Calculated properties

1. CaNb3O8 (space group Cm): r2SCAN (remark: the magnetic order is undecided) net moment 0.98 μB/formula unit
2. hexagonal CdMg4S5 (space group P6_3/mmc, hexagonal): r2SCAN+rVV10 net moment 0.00 μB/formula unit
3. orthorhombic RuCuO4 (space group Pnc2, orthorhombic): r2SCAN+U net moment 0.00 μB/formula unit
4. Cu3Au-type Ni3Mn: PBEsol net moment 4.62 μB/formula unit
5. orthorhombic CrScO3 (space group Pnma, orthorhombic): r2SCAN+U net moment 0.00 μB/formula unit
6. trigonal Sn3VSe8 (space group P-3m1, trigonal): r2SCAN+rVV10 (remark: another spin order may be lower) net moment 1.19 μB/formula unit
7. rhombohedral Bi2AgTe4 (space group R-3m, rhombohedral): r2SCAN net moment 0.00 μB/formula unit
8. hexagonal Ni4CaO8 (space group P6_3/mmc, hexagonal): r2SCAN+U+rVV10 net moment 0.00 μB/formula unit
9. tetragonal Pt5MnSb (space group P4/mmm, tetragonal): PBEsol net moment 4.43 μB/formula unit
10. hexagonal CoCaOS (space group P6_3mc, hexagonal): r2SCAN+U net moment 0.00 μB/formula unit
11. Zr5O2 (space group C2/c): r2SCAN+rVV10 net moment 0.00 μB/formula unit
12. orthorhombic VTi2WO8 (space group Cmmm, orthorhombic): r2SCAN+D3(BJ) (remark: not the ground state) net moment 2.99 μB/formula unit